crystal & symmetry & method & wavelength of the reflectance dip [nm] & R at the reflectance dip [%] \\
\hline
Mg$_{4}$PtSi$_{2}$ & R$\bar{3}$m & r2SCAN meta-GGA & 630 & 36 \\
Zn7Ga4Al & P-3m1 & r2SCAN meta-GGA & 520 & 82 \\
ScMgAgIn & F$\bar{4}$3m & r2SCAN meta-GGA & 510 & 35 \\
La$_{2}$Ni$_{6}$Al & P$\bar{3}$m1 & r2SCAN meta-GGA & 410 & 47 \\
BaTl$_{2}$Sb & P4mm & r2SCAN+rVV10 & 670 & 47 \\
Cu$_{4}$AgZn$_{5}$ & P4/mmm & r2SCAN meta-GGA & 500 & 34 \\
LiHfSnS$_{4}$ & Imma & r2SCAN meta-GGA & 420 & 21 \\
FeRhCu$_{2}$ & I$\bar{4}$m2 & r2SCAN meta-GGA & 550 & 58 \\